Simulation summary

| crystal | space group | method | remark | result |
|---|---|---|---|---|
| Mg2ZnCrN4 | I-42m, no. 121 | DFT (r2SCAN) | signs depend on the cell's orientation | piezoelectric stress coefficient e14 -0.61 C/m2; piezoelectric stress coefficient e36 -0.49 C/m2 |
| Cs2Al2Si3O10 | Fdd2 | DFT (r2SCAN) | signs depend on the cell's orientation | piezoelectric stress coefficient e15 0.13 C/m2; piezoelectric stress coefficient e24 -0.19 C/m2; piezoelectric stress coefficient e31 0.04 C/m2; piezoelectric stress coefficient e32 0.07 C/m2; piezoelectric stress coefficient e33 0.34 C/m2 |
| BiRuO4 | Pc, no. 7 | r2SCAN and PBEsol+U | signs depend on the cell's orientation | piezoelectric stress coefficient e11 2.57 C/m2; piezoelectric stress coefficient e12 -0.08 C/m2; piezoelectric stress coefficient e13 -0.49 C/m2; piezoelectric stress coefficient e15 1.05 C/m2; piezoelectric stress coefficient e24 -0.55 C/m2; piezoelectric stress coefficient e26 1.87 C/m2 |
| Ba3Ta6Si4O26 | P-62m | DFT (r2SCAN) | signs depend on the cell's orientation | piezoelectric stress coefficient e11 -0.56 C/m2 |
| BaMo2O3(PO4)(P2O7) | Cc, no. 9 | r2SCAN+U and HSE06 | signs depend on the cell's orientation | piezoelectric stress coefficient e11 0.19 C/m2; piezoelectric stress coefficient e12 0.04 C/m2; piezoelectric stress coefficient e13 -0.03 C/m2; piezoelectric stress coefficient e15 0.06 C/m2; piezoelectric stress coefficient e24 -0.07 C/m2; piezoelectric stress coefficient e26 0.14 C/m2 |
| silver aluminum selenide (AgAlSe2) | P-4m2, no. 115 | r2SCAN+rVV10 and r2SCAN | signs depend on the cell's orientation | piezoelectric stress coefficient e15 -0.14 C/m2; piezoelectric stress coefficient e31 -0.14 C/m2 |
| Ga7AlSb8 | F-43m, no. 216 | r2SCAN+rVV10 and r2SCAN | signs depend on the cell's orientation | piezoelectric stress coefficient e14 0.20 C/m2 |
| silver fluorosulfate (AgSO3F) | P2_1, no. 4 | DFT (r2SCAN) | signs depend on the cell's orientation | piezoelectric stress coefficient e14 0.02 C/m2; piezoelectric stress coefficient e16 0.04 C/m2; piezoelectric stress coefficient e21 0.04 C/m2; piezoelectric stress coefficient e22 0.03 C/m2; piezoelectric stress coefficient e23 -0.05 C/m2; piezoelectric stress coefficient e25 0.01 C/m2 |
| La3AlVS7 | P63 | r2SCAN and HSE06 | signs depend on the cell's orientation | piezoelectric stress coefficient e14 -0.06 C/m2; piezoelectric stress coefficient e15 0.09 C/m2; piezoelectric stress coefficient e31 0.08 C/m2; piezoelectric stress coefficient e33 -1.40 C/m2 |
| Cu2GaAlSe4 | I-42m | DFT (r2SCAN) | signs depend on the cell's orientation | piezoelectric stress coefficient e14 0.01 C/m2; piezoelectric stress coefficient e36 0.03 C/m2 |
| CuFeAlO4 | P2_1, no. 4 | r2SCAN+U and HSE06 | signs depend on the cell's orientation | piezoelectric stress coefficient e14 -0.10 C/m2; piezoelectric stress coefficient e16 0.00 C/m2; piezoelectric stress coefficient e21 0.01 C/m2; piezoelectric stress coefficient e22 -0.02 C/m2; piezoelectric stress coefficient e23 -0.16 C/m2; piezoelectric stress coefficient e25 -0.10 C/m2 |
| CaLaMnCrO6 | Pc | r2SCAN+U and HSE06 | signs depend on the cell's orientation | piezoelectric stress coefficient e11 0.28 C/m2; piezoelectric stress coefficient e12 -0.12 C/m2; piezoelectric stress coefficient e13 -0.25 C/m2; piezoelectric stress coefficient e15 -0.05 C/m2; piezoelectric stress coefficient e24 0.04 C/m2; piezoelectric stress coefficient e26 0.00 C/m2 |